Simulation summary

chromium iron cobalt phosphide (CrFe$_2$CoP$_2$) (Pmc2$_1$, orthorhombic) | DFT-r2SCAN | mean Bader charge (Cr): 0.98 e | mean Bader charge (Fe): 0.41 e | mean Bader charge (Co): -0.02 e | mean Bader charge (P): -0.89 e
barium chromium oxide (Ba$_2$CrO$_4$) (Pnma, orthorhombic) | r2SCAN+U | mean Bader charge (Ba): 1.58 e | mean Bader charge (Cr): 1.89 e | mean Bader charge (O): -1.27 e
Y$_5$Mg$_{13}$Zn$_5$ intermetallic (Cmcm, orthorhombic) | DFT-r2SCAN | mean Bader charge (Y): 1.40 e | mean Bader charge (Mg): 0.63 e | mean Bader charge (Zn): -3.05 e
yttrium scandium telluride (YSc$_2$Te$_4$) (C2/m, monoclinic) | r2SCAN+rVV10 | mean Bader charge (Y): 1.74 e | mean Bader charge (Sc): 1.64 e | mean Bader charge (Te): -1.25 e